DFT results

SrNb2O4 (space group Pmm2, no. 25)
functional: DFT-r2SCAN
total spin moment per formula unit: 0.00 μB

Sc6CoNi5 (space group Cmmm, no. 65)
functional: DFT-r2SCAN
magnetic moment: 0.00 μB/formula unit

Ni17Ag6Ge3 (space group P-1, no. 2)
functional: DFT-r2SCAN
remark: the magnetic order is undecided
net moment per formula unit: 6.85 μB

NaPd4 (space group I4/m, no. 87)
functional: DFT-r2SCAN
total magnetic moment per formula unit: 0.93 Bohr magnetons

FeCo2MnNi4 (space group P-4m2, no. 115)
functional: DFT-r2SCAN
remark: another spin order may be lower
total magnetic moment: 12.35 μB/formula unit

PtPd3Ni4 (space group I4/mmm, no. 139)
functional: DFT-PBEsol
remark: doubtful: the k-mesh, or the interpolation on it, may be too coarse
net moment: 4.23 μB/formula unit

LaBC8 (space group C2/m)
functional: DFT-PBE
net magnetisation: 0.00 μB per formula unit

Pd3Hg5Te (space group Ima2, no. 46)
functional: r2SCAN+rVV10
net moment per formula unit: 0.00 μB

Cs2Mn3ScF12 (space group R-3m, no. 166)
functional: r2SCAN+U
net magnetic moment: 14.00 μB/formula unit

SrTi3O6 (space group P4/mmm, no. 123)
functional: PBEsol+U
remark: another spin order may be lower
total magnetic moment per formula unit: 2.0 μB

CaTh(PO4)2 (space group Pc, no. 7)
functional: DFT-r2SCAN
magnetic moment: 0.00 μB per formula unit

ZrRuCo4 (space group F-43m, no. 216)
functional: DFT-r2SCAN
remark: another spin order may be lower
total magnetic moment per formula unit: 7.75 μB